{"compound": "W3Ag", "space_group": "Cmmm", "method": "GGA-PBEsol", "unit cell volume [Å³]": 127.3, "number of atoms in the cell": 8}
{"compound": "Cu2ZnGeSe2S2", "space_group": "C2", "method": "r²SCAN", "unit cell volume (Z = 2) [Å³]": 321.1}
{"compound": "CaF2", "space_group": "P42/mnm", "method": "r²SCAN", "unit cell volume (6 atoms) [Å³]": 95.64}
{"compound": "o-P2O5", "method": "GGA-PBEsol", "unit cell volume [Å³]": 721.1, "number of formula units Z": 8}
{"compound": "tetragonal LaOF", "method": "r²SCAN", "unit cell volume [Å³]": 95.52, "number of formula units Z": 2}
{"compound": "cubic SrTiO3", "space_group": "Pm-3m", "method": "GGA-PBE", "unit cell volume (Z = 1) [Å³]": 61.27, "volume per atom [Å³]": 12.25}
{"compound": "ScCu3Al2O6", "space_group": "C2/m", "method": "r²SCAN", "unit cell volume (24 atoms) [Å³]": 258.7, "volume per atom [Å³]": 10.78}
{"compound": "GaSiO3", "space_group": "I41/a", "method": "r²SCAN", "unit cell volume [Å³]": 2520, "number of atoms in the cell": 160}
{"compound": "CuCoSnSe4", "space_group": "Imma", "method": "r²SCAN", "unit cell volume [Å³]": 584.7, "number of atoms in the cell": 28, "volume per atom [Å³]": 20.88}
{"compound": "CuNbO3", "space_group": "R-3c", "method": "MACE-MPA-0 (machine-learned potential)", "unit cell volume (hexagonal axes, Z = 6) [Å³]": 347.3}
{"compound": "La4AsTe3", "space_group": "Cmmm", "method": "PET-OMAD-S (machine-learned potential)", "unit cell volume [Å³]": 507.0, "number of formula units Z": 2}
{"compound": "Hg2SeTe", "space_group": "R3m", "method": "GGA-PBEsol", "unit cell volume (hexagonal axes, 12 atoms) [Å³]": 391.4, "volume per atom [Å³]": 32.62}
{"compound": "WIr2Al", "space_group": "P4/mmm", "method": "MS-PBEl", "unit cell volume [Å³]": 56.23, "number of formula units Z": 1}
{"compound": "TiTa3N4", "space_group": "P-6m2", "method": "LDA", "unit cell volume (8 atoms) [Å³]": 81.93}
{"compound": "PbHg4Te5", "space_group": "Imm2", "method": "r²SCAN", "unit cell volume (20 atoms) [Å³]": 754.9}
{"compound": "Zn4SbPI2", "space_group": "Pc", "method": "r2SCAN+rVV10", "unit cell volume [Å³]": 445.4, "number of formula units Z": 2}
{"compound": "MgSc6C2O6", "space_group": "Fm-3m", "method": "r2SCANh", "unit cell volume [Å³]": 702.6, "number of formula units Z": 4, "volume per atom [Å³]": 11.71}
{"compound": "Sr3Hg3Sb4", "space_group": "I-43d", "method": "r²SCAN", "unit cell volume (Z = 4) [Å³]": 1194, "volume per atom [Å³]": 29.86}
{"compound": "MgHg8", "space_group": "I4/mmm", "method": "PET-OMAD-S (machine-learned potential)", "remark": "doubtful: it relaxed to a cell whose proportions differ from the given one's by over 8%", "unit cell volume [Å³]": 400.8, "number of atoms in the cell": 18}
{"compound": "CaAl2Ge2", "space_group": "P-3m1", "method": "r²SCAN", "unit cell volume (5 atoms) [Å³]": 107.6}
{"compound": "HfV3C4", "space_group": "R-3m", "method": "MACE-MPA-0 (machine-learned potential)", "unit cell volume (hexagonal axes) [Å³]": 236.5, "number of formula units Z": 3}
{"compound": "CsCl-type YTl", "method": "GGA-PBEsol", "unit cell volume (2 atoms) [Å³]": 52.20}
{"compound": "GeS", "space_group": "P4/nmm", "method": "rev-vdW-DF2", "unit cell volume [Å³]": 81.11, "number of formula units Z": 2, "volume per atom [Å³]": 20.28}
{"compound": "Cu3Au-type La3In", "method": "PET-OMat-S (machine-learned potential)", "unit cell volume (Z = 1) [Å³]": 130.6}
{"compound": "NaLuTe2", "space_group": "P63/mmc", "method": "BEEF-vdW", "unit cell volume [Å³]": 256.5, "number of formula units Z": 2}
{"compound": "Y3Bi2Se", "space_group": "C2/m", "method": "r2SCAN+rVV10", "unit cell volume [Å³]": 687.6, "number of atoms in the cell": 24}
{"compound": "GaAlAsSb", "space_group": "P3m1", "method": "r²SCAN", "unit cell volume [Å³]": 104.4, "number of formula units Z": 1, "volume per atom [Å³]": 26.10}
{"compound": "RbYPt4", "space_group": "R-3m", "method": "r²SCAN", "unit cell volume (hexagonal axes, 36 atoms) [Å³]": 714.6}
{"compound": "NbRuRhAl", "space_group": "P4mm", "method": "OFR2", "unit cell volume [Å³]": 57.57, "number of formula units Z": 1}
{"compound": "Pd2S3", "space_group": "Pmmn", "method": "r2SCAN+rVV10", "unit cell volume [Å³]": 212.1, "number of formula units Z": 2}
{"compound": "MgY3Al2", "space_group": "P4/mmm", "method": "HSE", "unit cell volume (6 atoms) [Å³]": 147.3, "volume per atom [Å³]": 24.55}
{"compound": "ZrTiSnTe6", "space_group": "P3m1", "method": "LDA", "unit cell volume [Å³]": 255.2, "number of atoms in the cell": 9, "volume per atom [Å³]": 28.36}